At the r2SCAN+rVV10 level, RbTlAu<sub>2</sub>S<sub>2</sub> (Amm2) shows a formation energy relative to the convex hull of 19 meV/atom, a cohesive energy of 3.39 eV/atom, a crystal density of 7.51 g/cm3 and a formation energy with SOC of -0.528 eV/atom.